Calculated properties

Task: estimate the r2SCAN result for LaNiRhSnAs in P4/nmm.
Answer: electric field gradient V_zz at As -8.98 ×10²¹ V/m², asymmetry parameter η of the As EFG tensor 0.00, unsigned quadrupole coupling constant (QCC) of As 67.5 MHz and highest zero-field quadrupole resonance frequency of the As nuclei 33.8 MHz

Task: estimate the r2SCAN+rVV10 result for SrSnSb₂ in I4/mcm.
Answer: electric field gradient V_zz at Sb -36.3 ×10²¹ V/m², asymmetry parameter η of the Sb EFG tensor 0.32, unsigned quadrupole coupling constant (QCC) of Sb 477 MHz and highest zero-field quadrupole resonance frequency of the Sb nuclei 140 MHz

Task: estimate the r2SCAN result for CsCaRhF₆ in Imma.
Answer: electric field gradient V_zz at Cs 1.28 ×10²¹ V/m², asymmetry parameter η of the Cs EFG tensor 0.90, unsigned quadrupole coupling constant (QCC) of Cs 0.106 MHz, highest zero-field quadrupole resonance frequency of the Cs nuclei 0.021 MHz, electric field gradient V_zz at Ca 2.30 ×10²¹ V/m² and asymmetry parameter η of the Ca EFG tensor 0.92

Q: What does r2SCAN give for La₄Ni₂Pd₅ in P2/m?
A: The electric field gradient V_zz at Ni is 4.55 ×10²¹ V/m², the asymmetry parameter η of the Ni EFG tensor is 0.56, the unsigned quadrupole coupling constant (QCC) of Ni is 17.8 MHz and the highest zero-field quadrupole resonance frequency of the Ni nuclei is 9.36 MHz.

Q: What does r2SCAN give for BaLaPt₁₀ in Pmmm?
A: The electric field gradient V_zz at Ba is 11.2 ×10²¹ V/m², the asymmetry parameter η of the Ba EFG tensor is 0.02, the unsigned quadrupole coupling constant (QCC) of Ba is 64.0 MHz, the highest zero-field quadrupole resonance frequency of the Ba nuclei is 32.0 MHz, the electric field gradient V_zz at La is 13.8 ×10²¹ V/m² and the asymmetry parameter η of the La EFG tensor is 0.09.

Q: What does r2SCAN give for Rh₄Zn₃In in R3̄m?
A: The electric field gradient V_zz at In is 0.93 ×10²¹ V/m², the asymmetry parameter η of the In EFG tensor is 0.00, the unsigned quadrupole coupling constant (QCC) of In is 17.3 MHz and the highest zero-field quadrupole resonance frequency of the In nuclei is 2.88 MHz.

Q: What does r2SCAN give for BaIr2Ga2 in Fddd?
A: The electric field gradient V_zz at Ba is -11.8 ×10²¹ V/m², the asymmetry parameter η of the Ba EFG tensor is 0.97, the unsigned quadrupole coupling constant (QCC) of Ba is 67.4 MHz, the highest zero-field quadrupole resonance frequency of the Ba nuclei is 38.6 MHz, the electric field gradient V_zz at Ga is 13.6 ×10²¹ V/m² and the asymmetry parameter η of the Ga EFG tensor is 0.77.

Q: What does r2SCAN+rVV10 give for ordered Cs₀.₅K₀.₅YbP in P4mm?
A: The electric field gradient V_zz at Cs is -2.71 ×10²¹ V/m², the asymmetry parameter η of the Cs EFG tensor is 0.00, the unsigned quadrupole coupling constant (QCC) of Cs is 0.225 MHz, the highest zero-field quadrupole resonance frequency of the Cs nuclei is 0.048 MHz, the electric field gradient V_zz at K is -1.08 ×10²¹ V/m² and the asymmetry parameter η of the K EFG tensor is 0.00.

Task: estimate the r2SCAN result for YPd₅P in P4/mmm.
Answer: electric field gradient V_zz at Y -0.26 ×10²¹ V/m², asymmetry parameter η of the Y EFG tensor 0.00, electric field gradient V_zz at P 1.55 ×10²¹ V/m² and asymmetry parameter η of the P EFG tensor 0.00

Q: What does r2SCAN give for LuTiGe in P4/nmm?
A: The electric field gradient V_zz at Lu is -9.02 ×10²¹ V/m², the asymmetry parameter η of the Lu EFG tensor is 0.00, the unsigned quadrupole coupling constant (QCC) of Lu is 762 MHz, the highest zero-field quadrupole resonance frequency of the Lu nuclei is 163 MHz, the electric field gradient V_zz at Ti is -0.27 ×10²¹ V/m² and the asymmetry parameter η of the Ti EFG tensor is 0.00.

Q: What does r2SCAN give for Fe₂HfSb in P6₃/mmc?
A: The electric field gradient V_zz at Sb is 5.76 ×10²¹ V/m², the asymmetry parameter η of the Sb EFG tensor is 0.17, the unsigned quadrupole coupling constant (QCC) of Sb is 75.6 MHz and the highest zero-field quadrupole resonance frequency of the Sb nuclei is 22.5 MHz.

Q: What does r2SCAN+U give for SnVF₄ in C2/c?
A: The electric field gradient V_zz at Sn is 6.91 ×10²¹ V/m², the asymmetry parameter η of the Sn EFG tensor is 0.42, the electric field gradient V_zz at V is -1.36 ×10²¹ V/m², the asymmetry parameter η of the V EFG tensor is 0.41, the unsigned quadrupole coupling constant (QCC) of V is 1.71 MHz and the highest zero-field quadrupole resonance frequency of the V nuclei is 0.360 MHz.